Q: What does r²SCAN give for Ca2CuIn [P21/m]?
A: The volume of the unit cell (Z = 6) is 637.7 Å³.

Task: estimate the r²SCAN result for the Mg-Ag compound MgAg₃ [P6₃/mmc, no. 194].
Answer: cell volume V 139.8 Å³ and number of atoms in the cell 8

Q: What does GGA-PBEsol give for the Mg-Ag-Au-Zn compound Mg₅AgAuZn₅ [Pm, no. 6]?
A: The unit cell volume (Z = 1) is 211.8 Å³.

Q: What does HSE give for the K-Ba-Bi compound KBaBi [F4̄3m, no. 216]?
A: The unit cell volume (12 atoms) is 586.8 Å³ and the volume per atom is 48.90 Å³.

Q: What does HSE give for MgCd2HgTe4 [Pm]?
A: The conventional cell volume is 279.6 Å³ and the number of formula units Z is 1.

Task: estimate the r²SCAN+rVV10 result for SbSeI [P3m1].
Answer: unit-cell volume 98.40 Å³ and number of formula units Z 1

Q: What does LDA give for MgCd2C3N6 [C2/m]?
A: The unit cell volume (24 atoms) is 285.7 Å³ and the volume per atom is 11.90 Å³.

Task: estimate the GGA-PBEsol result for ordered AlSb₀.₇₅As₀.₂₅ [P4̄3m, no. 215].
Answer: unit-cell volume 221.1 Å³ and number of atoms in the cell 8

Task: estimate the GGA-PBEsol result for ordered WGe₀.₅Si₁.₅ [Amm2, no. 38].
Answer: volume of the unit cell (12 atoms) 165.1 Å³

Task: estimate the r²SCAN+rVV10 result for palladium nickel indium antimonide (PdNi₂InSb) [P3m1, no. 156].
Answer: volume of the unit cell (5 atoms) 80.77 Å³

Task: estimate the GGA-PBEsol result for gold indium gallium oxide (Au₂InGaO₄) [C2/m, no. 12].
Answer: unit-cell volume 212.0 Å³ and number of formula units Z 2

Q: What does r²SCAN give for Y3BC3 [P4/mmm]?
A: The unit cell volume is 106.8 Å³ and the number of formula units Z is 1.

Q: What does r²SCAN give for barium terbium tantalum oxide (Ba₂TbTaO₆) [I4/m, no. 87]?
A: The cell volume (20 atoms) is 304.0 Å³.

Task: estimate the GGA-PBE result for SiZr₅N₆ [C2/m, no. 12].
Answer: conventional cell volume (24 atoms) 278.0 Å³

Q: What does GGA-PBEsol give for the W-Ni-Al compound WNi₄Al₃ [I4/mmm, no. 139]?
A: The unit cell volume (16 atoms) is 196.2 Å³.

Q: What does r²SCAN give for the Sc-Hf-Zr-Zn compound Sc₂Hf₃ZrZn₆ [I4mm, no. 107]?
A: The unit cell volume is 431.8 Å³ and the number of atoms in the cell is 24.

Task: estimate the PET-OMat-S (machine-learned potential) result for Cs2TeCl4I2 [I4/mmm].
Answer: volume of the conventional unit cell (18 atoms) 729.4 Å³

Q: What does r²SCANh give for Mg8Cd3SnS12 [P1]?
A: The cell volume V (24 atoms) is 572.6 Å³.

Task: estimate the r²SCAN result for the Ba-Y-Tl compound BaYTl₂ [P4/mmm, no. 123].
Answer: conventional cell volume (Z = 1) 128.9 Å³

Task: estimate the HSE result for iron scandium oxide (Fe₃ScO₆) [C2/c, no. 15].
Answer: volume of the conventional unit cell (Z = 8) 900.0 Å³

Task: estimate the PET-MAD-S 1.6+D3(BJ) (machine-learned potential) result for InB₇N₄P₄ [Pmm2, no. 25].
Answer: cell volume 204.3 Å³ and number of atoms in the cell 16

Q: What does LDA give for Na2LiScCl6 [Fm-3m]?
A: The cell volume V is 890.6 Å³ and the number of formula units Z is 4.

Q: What does AM05 give for silver vanadium selenide (Ag₃VSe₄) [P4̄3m, no. 215]?
A: The unit-cell volume is 224.1 Å³ and the number of atoms in the cell is 8.

Task: estimate the r²SCAN result for the Fe-Rh compound Fe₃Rh₇ [Cmmm, no. 65].
Answer: unit cell volume 268.4 Å³, number of formula units Z 2 and volume per atom 13.42 Å³

Task: estimate the GGA-PBEsol result for CaAgSbO₄ [I4̄, no. 82].
Answer: unit cell volume (14 atoms) 269.1 Å³ and volume per atom 19.22 Å³

Task: estimate the GGA-PBEsol result for lead cadmium zinc selenide (PbCd₂ZnSe₄) [Cm, no. 8].
Answer: cell volume 449.7 Å³ and number of atoms in the cell 16

Q: What does GGA-PBEsol give for AlGa₅P₃As₃ [Pmm2, no. 25]?
A: The unit cell volume (Z = 1) is 256.6 Å³.

Q: What does r²SCAN give for Ga₄BNP₄ [Cm, no. 8]?
A: The cell volume (Z = 2) is 328.8 Å³.

Task: estimate the LDA result for Al₂B₂P₃Sb [P3m1, no. 156].
Answer: unit cell volume 131.1 Å³, number of atoms in the cell 8 and volume per atom 16.39 Å³

Q: What does GGA-PBEsol give for zinc cadmium tin oxide (ZnCdSn₂O₆) [R3, no. 146]?
A: The volume of the conventional unit cell (hexagonal axes) is 366.1 Å³, the number of formula units Z is 3 and the volume per atom is 12.20 Å³.

Q: What does r²SCAN give for calcium gallium carbide (CaGa₂C₂) [P2/m, no. 10]?
A: The volume of the conventional unit cell is 73.37 Å³ and the number of formula units Z is 1.

Task: estimate the revTPSS result for TaZrSiGe [Pmmm, no. 47].
Answer: volume of the conventional unit cell 68.06 Å³ and number of atoms in the cell 4